We ran hybrid DFT (HSE06) on Rb₆SnF₁₂ (R3̄) and found that its computed band-gap energy is 0.00 eV.
We ran HSE06+D3 on cubic Y2O3 (Ia-3) and found that its polycrystalline shear modulus G is 68.5 GPa, its isotropic Young's modulus is 179 GPa, its Poisson coefficient ν in the isotropic approximation is 0.310, its elastic stiffness coefficient c11 is 232 GPa, its elastic stiffness coefficient c12 is 119 GPa and its elastic stiffness coefficient c13 is 119 GPa. As measured, it has a shear modulus of 65 GPa, a Young's modulus of 179 GPa (cubic, ceramic), a Poisson's ratio of 0.298 (293 K), a C11 of 233 GPa (cubic, single crystal, 298 K) and a C12 of 101 GPa (cubic, single crystal, 298 K).
We ran SevenNet-0 (machine-learned potential) on W₄Ru₃Co (I4/mmm) and found that its enthalpy of formation is -0.08 eV/atom.
We ran r2SCAN+rVV10 on Rb₂BaHg₂S₄ (C2/m) and found that its conduction-band density-of-states effective mass is 0.29 m0, its effective density of states in the conduction band at room temperature is 4e+18 cm⁻³, its ΔE to next CB is 0.59 eV, its hole mass is 1.5 m0, its effective hole mass for density of states calculations is 5.9 m0 and its Nv at room temperature is 3.6e+20 cm⁻³.